First-principles data

According to SevenNet-l3i5 (machine-learned potential), TiWCoPt (Pmmm) (remark: doubtful: it relaxed to a cell whose proportions differ from the given one's by over 8%) has a cell volume of 57.17 Å³ and a number of atoms in the cell of 4. At the PET-OMat-S (machine-learned potential) level, AuGaTe2 (P-3m1) shows a cell volume of 102.9 Å³, a number of formula units Z of 1 and a volume per atom of 25.73 Å³. According to DFT-PBEsol, Co2PdPt4 (I4mm) has a cell volume (14 atoms) of 193.1 Å³. According to DFT-r2SCAN, BaNi3 (R-3m) has a cell volume (hexagonal axes, 12 atoms) of 230.3 Å³ and a volume per atom of 19.19 Å³. At the DFT-r2SCAN level, CaAuF7 (Imma) shows a cell volume (36 atoms) of 630.0 Å³. At the DFT-PBEsol level, CdPbH3F3 (Pmmm) shows a cell volume (8 atoms) of 142.9 Å³ and a volume per atom of 17.86 Å³. According to r2SCAN+SOC, Pb4GeSn3 (Amm2) has a cell volume of 590.4 Å³ and a number of atoms in the cell of 16. At the r2SCAN-L level, zirconium monophosphide (ZrP) (R3m) shows a cell volume (hexagonal axes, Z = 6) of 224.6 Å³. According to DFT-r2SCAN, CaPb7 (Fm-3m) has a cell volume (Z = 4) of 979.2 Å³. At the DFT-r2SCAN level, Sr2CaF6 (Immm) shows a cell volume of 274.3 Å³ and a number of formula units Z of 2. According to DFT (LDA), PbSnS2 (P2_1/m) has a cell volume (8 atoms) of 187.4 Å³ and a volume per atom of 23.43 Å³. At the DFT-r2SCAN level, Na2AuAs (Cmcm) shows a cell volume (Z = 4) of 358.9 Å³.